DFT results

[r²SCAN] Cu2ZnSnS4 in I-42m: unit cell volume = 317.0 Å³, number of atoms in the cell = 16